Crystal	Space group	Functional	Unit cell volume [Å³]	Number of atoms in the cell	Volume per atom [Å³]
Mn-Co compound MnCo3	Pm-3m	GGA-PBEsol	40.56	4	10.14